Computed values

With r2SCAN meta-GGA, we obtain for La₂MgAg₄Zn₃ in P-4m2, tetragonal a worst-axis ρ0λ of 13.9 ×10⁻¹⁶ Ω m².
Calculations on La2Pd3ZnAs4 in P-4m2 with r2SCAN meta-GGA yield a worst-axis ρ0λ of 41.5 ×10⁻¹⁶ Ω m².
With r2SCAN meta-GGA, we obtain for CrAm6Si2S14 in P3 a worst-axis ρ0λ of 418 ×10⁻¹⁶ Ω m² and a current spin polarization of 100 %.
Calculations on HoPdSn in Pnma with r2SCAN meta-GGA yield a worst-axis ρ0λ of 26.4 ×10⁻¹⁶ Ω m².
With r2SCAN meta-GGA, we obtain for LaAg₄ in I4/mmm, tetragonal a worst-axis ρ0λ of 18.8 ×10⁻¹⁶ Ω m².
Calculations on YScGaGe in Amm2, orthorhombic with r2SCAN meta-GGA yield a worst-axis ρ0λ of 109 ×10⁻¹⁶ Ω m².
Calculations on Y4CuZn2Ga in R-3m with r2SCAN meta-GGA yield a worst-axis ρ0λ of 14.7 ×10⁻¹⁶ Ω m².
With r²SCAN+rVV10, we obtain for CoTeS in P3m1, trigonal a worst-axis ρ0λ of 32.2 ×10⁻¹⁶ Ω m².
With r2SCAN meta-GGA, we obtain for MoIr₂Al₈ in Immm, orthorhombic a worst-axis ρ0λ of 150 ×10⁻¹⁶ Ω m² and a current spin polarization of 27 %.
With r²SCAN+rVV10, we obtain for AgS₄ in C2/m, monoclinic a worst-axis ρ0λ of 607 ×10⁻¹⁶ Ω m².
Calculations on Zr₅Mn₇ in P-1, triclinic with r2SCAN meta-GGA yield a worst-axis ρ0λ of 38.0 ×10⁻¹⁶ Ω m².
Calculations on Pd₃Pt₂Sb in Cmmm, orthorhombic with r2SCAN meta-GGA yield a worst-axis ρ0λ of 12.8 ×10⁻¹⁶ Ω m².
Calculations on Sc₆NiZn₅ in Cmmm, orthorhombic with r2SCAN meta-GGA yield a worst-axis ρ0λ of 20.7 ×10⁻¹⁶ Ω m².
With r2SCAN meta-GGA, we obtain for ScMgPd₄Ga₂ in R-3m, rhombohedral a worst-axis ρ0λ of 16.9 ×10⁻¹⁶ Ω m².
With r2SCAN meta-GGA, we obtain for HfTaC₂ in P4/mmm, tetragonal a worst-axis ρ0λ of 10.5 ×10⁻¹⁶ Ω m².
Calculations on NiAuZn₆ in P4/mmm, tetragonal with r2SCAN meta-GGA yield a worst-axis ρ0λ of 12.1 ×10⁻¹⁶ Ω m².
Calculations on MgCu₄Zn₈ in I4/mmm, tetragonal with r2SCAN meta-GGA yield a worst-axis ρ0λ of 19.2 ×10⁻¹⁶ Ω m².
Calculations on CoNi₂Zn in Pmmm, orthorhombic with r2SCAN meta-GGA yield a worst-axis ρ0λ of 10.7 ×10⁻¹⁶ Ω m² and a current spin polarization of 55 %.
With r2SCAN meta-GGA, we obtain for Nb2Ru3Al in Cmmm a worst-axis ρ0λ of 49.2 ×10⁻¹⁶ Ω m².
Calculations on Co₃Ni₂Rh in Fddd, orthorhombic with r2SCAN meta-GGA yield a worst-axis ρ0λ of 9.60 ×10⁻¹⁶ Ω m² and a current spin polarization of 60 %.
Calculations on NiCu5 in Amm2 with r2SCAN meta-GGA yield a worst-axis ρ0λ of 8.55 ×10⁻¹⁶ Ω m².
With r2SCAN meta-GGA, we obtain for C36 TiCr2 in P63/mmc a worst-axis ρ0λ of 18.2 ×10⁻¹⁶ Ω m².
Calculations on LaAuZn11 in C2/m with r2SCAN meta-GGA yield a worst-axis ρ0λ of 21.3 ×10⁻¹⁶ Ω m².
Calculations on YMg5Pt2 in Immm with r2SCAN meta-GGA yield a worst-axis ρ0λ of 17.0 ×10⁻¹⁶ Ω m².